First-principles data

| compound | symmetry | functional | calculated band gap [eV] |
|---|---|---|---|
| MgSn3O4 | I4mm | HSE06 | 1.47 |
| Ba2Ag8Se7 | Pmn21 | HSE06 | 1.26 |
| BaSnO2 | P21/c | TASK | 2.52 |
| Pt4GeSi3 | Pm | r2SCAN | 0.00 |